Computed values

With GGA-PBEsol, we obtain for orthorhombic magnesium cadmium telluride MgCd4Te5 [Imm2] a conventional cell volume of 680.0 Å³, a number of atoms in the cell of 20 and a volume per atom of 34.00 Å³.

Calculations on orthorhombic intermetallic Ag2Al [Cmmm] with LDA yield a conventional cell volume of 189.1 Å³ and a number of formula units Z of 4.

With GGA-PBEsol, we obtain for tetragonal zirconium titanium palladium silicide ZrTiPd2Si2 [P-4m2] a conventional cell volume of 104.2 Å³ and a number of formula units Z of 1.

With PET-OMat-S (machine-learned potential), we obtain for orthorhombic Si2CP4 [Aea2] a conventional cell volume (28 atoms) of 581.3 Å³.

With r2SCAN+rVV10, we obtain for trigonal cesium calcium indium chloride Cs3Ca2InCl9 [P-3m1] a conventional cell volume of 468.2 Å³ and a number of formula units Z of 1.

Calculations on tetragonal intermetallic Ni2CuSn [P4/mmm] with MS1 yield a conventional cell volume (Z = 1) of 51.08 Å³ and a volume per atom of 12.77 Å³.

With MACE-MPA-0 (machine-learned potential), we obtain for NbV4Rh5 [P4/mmm] a conventional cell volume of 141.8 Å³ and a number of formula units Z of 1.

Calculations on In4NAs2Bi [I-4] with SevenNet-l3i5 (machine-learned potential) yield a conventional cell volume of 442.1 Å³ and a number of atoms in the cell of 16.

With r2SCAN+rVV10, we obtain for monoclinic RbGeP [Cm] a conventional cell volume (Z = 4) of 450.8 Å³.

Calculations on cubic lithium silver sulfide LiAgS [F-43m] with LDA yield a conventional cell volume of 198.6 Å³ and a number of formula units Z of 4.

With HSE06, we obtain for orthorhombic MoV3Si2Ge2 [Pmm2] a conventional cell volume of 110.6 Å³ and a number of atoms in the cell of 8.

With r2SCAN+rVV10, we obtain for monoclinic CaHPO3·H2O [P21/c] a conventional cell volume (Z = 4) of 373.0 Å³.

With vdW-DF3-opt1, we obtain for monoclinic calcium gold oxide CaAuO2 [C2/m] a conventional cell volume of 221.4 Å³ and a number of atoms in the cell of 16.

Calculations on RuIn3 [P42/mnm] with vdW-DF-cx yield a conventional cell volume (16 atoms) of 354.6 Å³ and a volume per atom of 22.16 Å³.

With r²SCAN, we obtain for rhombohedral lutetium oxide Lu2O3 [R-3c] a conventional cell volume (hexagonal axes, 30 atoms) of 407.7 Å³.

With SevenNet-0 (machine-learned potential), we obtain for orthorhombic Sb2Te3 [Fdd2] a conventional cell volume of 1433 Å³ and a number of formula units Z of 8.